First-principles data

r2SCAN shifted to the HSE06 gap predicts that Sr2PO4Cl in Pbcm has a n (E ∥ a, λ = 589 nm) of 1.68, a refractive index at 589 nm for light polarized along b of 1.67 and an index of refraction for c-polarized light (589 nm) of 1.68. r2SCAN shifted to the HSE06 gap predicts that Tl2RbCsF4 in P2/m has a refractive index n for 589 nm light polarised normal to (001) of 1.76, a refractive index at 589 nm for light polarized along b of 1.79 and a n (E ∥ a, λ = 589 nm) of 1.79. r2SCAN shifted to the HSE06 gap gives V2LaK2CsO8 in P2_1/m a refractive index at 589 nm for light polarized along b of 1.89, a refractive index for 589 nm light polarised at an angle of 39° to the a-axis of 1.90 and a 589 nm refractive index for polarization 37° off the c-axis of 1.92. r2SCAN+rVV10 shifted to the HSE06 gap predicts that NH4(C2HO4)(C2H2O4)·2H2O in P-1 has a refractive index for 589 nm light polarised at an angle of 29° to the a-axis of 1.48, a 589 nm refractive index for polarization 18° off the c-axis of 1.59 and a refractive index n at 40° from [010] (λ = 589 nm) of 1.67. r2SCAN+rVV10 shifted to the HSE06 gap predicts that Tl3NdBi2S6 in C2/m has a refractive index for 589 nm light polarised at an angle of 48° to the a-axis of 3.83, a refractive index at 589 nm for light polarized along b of 3.84 and a 589 nm refractive index for polarization 30° off the c-axis of 3.87. r2SCAN+rVV10 shifted to the HSE06 gap gives C5H4AgF3N2O3S in C2/c a refractive index for 589 nm light polarised at an angle of 16° to the a-axis of 1.60, a refractive index at 589 nm for light polarized along b of 1.71 and a 589 nm refractive index for polarization 14° off the c-axis of 1.79. r2SCAN shifted to the HSE06 gap predicts that BaH2P2O6·2H2O in C222_1 has a n (E ∥ a, λ = 589 nm) of 1.61, a refractive index at 589 nm for light polarized along b of 1.63 and an index of refraction for c-polarized light (589 nm) of 1.65. r2SCAN+U shifted to the HSE06 gap gives Mn9Mg4O13 in R3m an ordinary-ray index of refraction at a wavelength of 589 nm of 2.01 and an index of refraction for c-polarized light (589 nm) of 2.03. r2SCAN+U shifted to the HSE06 gap gives Sr3Y2BiCu3FeO12 in Amm2 a n (E ∥ a, λ = 589 nm) of 2.49, a refractive index at 589 nm for light polarized along b of 2.49 and an index of refraction for c-polarized light (589 nm) of 2.08. r2SCAN shifted to the HSE06 gap predicts that CsKPoO3 in P-3m1 has an ordinary-ray index of refraction at a wavelength of 589 nm of 1.89 and an index of refraction for c-polarized light (589 nm) of 1.78. r2SCAN+rVV10 shifted to the HSE06 gap gives Cs2CeAg2Se4 in C2/m a 589 nm refractive index for polarization 43° off the c-axis of 2.48, a refractive index at 589 nm for light polarized along b of 2.68 and a refractive index for 589 nm light polarised at an angle of 25° to the a-axis of 2.92. r2SCAN+U shifted to the HSE06 gap predicts that Ni3Li3O3F5 in Cm has a refractive index for 589 nm light polarised at an angle of 55° to the a-axis of 1.73, a 589 nm refractive index for polarization 21° off the c-axis of 2.23 and a refractive index at 589 nm for light polarized along b of 2.69. r2SCAN+rVV10 shifted to the HSE06 gap gives UTe2Br2 in P-1 a RI (λ = 589 nm, close to the ac-plane normal) of 2.51, a 589 nm refractive index for polarization 5° off the c-axis of 2.83 and a refractive index for 589 nm light polarised at an angle of 22° to the a-axis of 3.20. r2SCAN shifted to the HSE06 gap gives Bi2KSbO6 in R3 an ordinary-ray index of refraction at a wavelength of 589 nm of 2.30 and an index of refraction for c-polarized light (589 nm) of 2.23. r2SCAN shifted to the HSE06 gap predicts that GaSnO2F in P4mm has an ordinary-ray index of refraction at a wavelength of 589 nm of 2.10 and an index of refraction for c-polarized light (589 nm) of 2.01. r2SCAN shifted to the HSE06 gap predicts that SnP2O7 in P2_1/c has a 589 nm refractive index for polarization 39° off the c-axis of 1.59, a refractive index for 589 nm light polarised at an angle of 14° to the a-axis of 1.60 and a refractive index at 589 nm for light polarized along b of 1.60.